Crystal; Space group; Case; Method; Result
Ta₂Mo₂C₃(001) surface; C2/m, monoclinic; 5.2 Å thick film; PBEsol+DMFT; coefficient of the T-linear term in the electronic heat capacity 10.633 mJ/(mol K²)
Mo₃Co₃Al₂; R32, rhombohedral; -; PBEsol+DMFT; coefficient of the T-linear term in the electronic heat capacity 21.760 mJ/(mol K²)
RbKCuF₄; Cmcm, orthorhombic; -; r²SCAN; "ΔE_hull 23 meV per atom; cohesive energy per atom 3.82 eV atom⁻¹; DOS at the Fermi level 0.12 per eV per atom; Sommerfeld parameter γ from the bare DOS at EF 2.03 mJ/(mol K²); density 3.91 g/cc"
BaSrAuGa; Amm2, orthorhombic; -; r²SCAN; "ΔE_hull 74 meV per atom; cohesive energy per atom 3.10 eV atom⁻¹; DOS at the Fermi level 0.78 per eV per atom; Sommerfeld parameter γ from the bare DOS at EF 7.32 mJ/(mol K²); density 6.27 g/cc; formation energy E_f calculated with spin–orbit coupling (SOC) -0.592 eV atom⁻¹"